- YMnAl in Amm2: r2SCAN volume of the conventional unit cell 481.9 Å³, number of atoms in the cell 24, volume per atom 20.08 Å³
- tetragonal Zr2InSn in P4/mmm, No. 123: LDA volume of the conventional unit cell 83.48 Å³, number of formula units Z 1
- hcp Cu in P63/mmc: LDA volume of the conventional unit cell 21.89 Å³, number of atoms in the cell 2
- orthorhombic CuSbOSe in Pmc2_1, No. 26: r2SCAN volume of the conventional unit cell (32 atoms) 593.9 Å³, volume per atom 18.56 Å³
- InGaTe2 in P-3m1: PBE+D3(BJ) volume of the conventional unit cell 521.4 Å³, number of atoms in the cell 16, volume per atom 32.59 Å³
- WCu2 in I4/mmm: HSE06 volume of the conventional unit cell (6 atoms) 78.95 Å³
- cubic CrIn4 in Im-3m, No. 229: r2SCAN volume of the conventional unit cell (10 atoms) 236.5 Å³
- tetragonal Ba4PBiS in I4mm, No. 107: MACE-MPA-0 (machine-learned potential) volume of the conventional unit cell (Z = 2) 585.2 Å³, volume per atom 41.80 Å³